First-principles data

BiTi (space group P6_3/mmc) by r²SCAN -> cell volume V 95.88 Å³, number of atoms in the cell 4
Ge3Nb5Ti (space group R3) by r²SCAN -> volume of the conventional unit cell (hexagonal axes, 27 atoms) 490.7 Å³
CoF6LiSr (space group P2_1/c) by r2SCAN+U -> conventional cell volume 467.6 Å³, number of formula units Z 4, volume per atom 12.99 Å³
C2N2Te (space group Cmce) by HSE06+D3 -> unit cell volume (Z = 8) 914.6 Å³
Sc2Ti2Ni8Al3Ga (space group Cm) by SevenNet-0 (machine-learned potential) -> unit cell volume (32 atoms) 447.9 Å³, volume per atom 14.00 Å³
RbCuZrTeS2 (space group Cmcm) by r2SCAN+rVV10 -> volume of the unit cell (24 atoms) 631.2 Å³
zinc-blende ZnTe by GGA-PBEsol -> unit-cell volume (8 atoms) 223.5 Å³, volume per atom 27.94 Å³
Sc2H2S (space group P-3m1) by r²SCAN -> unit cell volume 62.30 Å³, number of formula units Z 1
In4P3As (space group Cm) by GFN1-xTB (tight binding) -> unit cell volume 430.7 Å³, number of formula units Z 2
KNb2O6Rb (space group Amm2) by GGA-PBEsol -> unit cell volume 262.2 Å³, number of formula units Z 2
La4Cu3Bi8 (space group P-4m2) by r²SCAN -> cell volume (Z = 1) 425.6 Å³, volume per atom 28.37 Å³
GaTa2 (space group P6_3/mmc) by SCAN -> unit cell volume (6 atoms) 98.48 Å³